{"compound": "CdBiSe2I", "space_group": "No. 12", "method": "r2SCAN with spin–orbit coupling", "remark": "The undoped crystal's own electrons and holes change the coefficient by 10 μV/K or more up to 10¹⁸ per cm³ at 900 K, and the second set's often at heavier doping and lower temperature too. Those values hang on the gap, and on giving electrons and holes the same relaxation time. r2SCAN usually makes a gap too narrow. HSE06 gives these bands a gap of 1.58 eV", "S_undoped(600 K) with DOS scattering [μV/K]": -641, "S_undoped(900 K) with DOS scattering [μV/K]": -551}
{"compound": "BaZrN2", "space_group": "P4/nmm", "system": "N vacancy, site 2c at 0.25 0.25 0.68", "method": "r2SCAN with HSE06 band edges", "remark": "further charges may be stable", "zero-phonon line (ZPL) for hole capture at q = +1 [eV]": 1.18, "lattice reorganization energy λ (h⁺ capture, initial q = +1) [eV]": 0.28, "mean phonon energy ħω for hole capture at q = +1 [meV]": 51, "Huang–Rhys factor (lower bound) for hole capture in the +1 charge state": 5.5, "ΔEb (classical, nonradiative hole capture, q = +1) [eV]": 0.72, "emission peak energy for radiative hole capture in charge state +1 [eV]": 0.90}
{"compound": "RbBrO4", "space_group": "Pnma", "method": "r²SCAN", "C44 [GPa]": 4.9, "C55 [GPa]": 9.7, "C66 [GPa]": 9.8}
{"compound": "Ag3YSe3", "space_group": "No. 148", "system": "holes", "method": "HSE06 with spin–orbit coupling", "Seebeck coefficient at 900 K and a carrier concentration of 1e+18 cm⁻³ [μV/K]": 694, "Seebeck coefficient at 900 K and a carrier concentration of 1e+19 cm⁻³ [μV/K]": 496, "Seebeck coefficient at 900 K and a carrier concentration of 1e+20 cm⁻³ [μV/K]": 301, "Seebeck coefficient at 900 K and a carrier concentration of 1e+21 cm⁻³ [μV/K]": 120}
{"compound": "Ag2CdSiTe2Se2", "space_group": "C2", "system": "(001) surface, ending in half a plane of Cd over Te, from the bulk band edges", "method": "r2SCAN+rVV10", "surface ionization potential [eV]": 5.33}
{"compound": "Mg2Al2Se5", "space_group": "P-3m1", "system": "sheet, 1 layer", "method": "r2SCAN+D3(BJ)", "cleavage energy [J m-2]": 0.25}
{"compound": "ordered Ba0.5Ca0.5SeO4", "space_group": "No. 148", "method": "r²SCAN", "phonon cut-off frequency ν_max [cm-1]": 918, "ωLO,max at Γ [cm-1]": 918, "mean phonon frequency [cm-1]": 370, "Debye temperature from the mean phonon frequency [K]": 710, "maximum phonon gap width Δω_max [cm-1]": 378, "vibrational energy at 0 K [meV atom⁻¹]": 68.8}
{"compound": "ScW2Mo3", "space_group": "P4/mmm", "method": "r²SCAN", "N(EF) [per eV per atom]": 0.72}
{"compound": "CdPd7", "space_group": "No. 225", "system": "+2.4% uniaxial deformation along [110]", "method": "GGA-PBEsol", "frequency of the lowest Γ-point optical mode (negative values denote imaginary frequencies) [cm-1]": 85.16}
{"compound": "franklinite (Fe2ZnO4)", "system": "(100) slab", "method": "r2SCAN+U", "surface formation energy [J m-2]": 1.31}
{"compound": "Ga2Ni", "space_group": "No. 225", "method": "r²SCAN", "rigidity modulus [GPa]": 44.0, "Young's modulus E [GPa]": 118, "transverse contraction ratio": 0.34, "volumetric mass density [g/cm³]": 7.39, "bulk modulus (K) [GPa]": 123, "universal anisotropy index A^U": 0.10}
{"compound": "BeCa3N2O", "space_group": "No. 123", "method": "GGA-PBEsol", "frequency of the lowest Γ-point optical mode (negative values denote imaginary frequencies) [cm-1]": 126.0}